With hybrid DFT (HSE06), we obtain for trigonal Au7CuPd (P312, No. 149) (remark: doubtful: it includes the strain energy of another functional's geometry) a mixing energy relative to Pd2Au7 and Cu2Au7 in the P-31m structure of -7.397 meV atom⁻¹.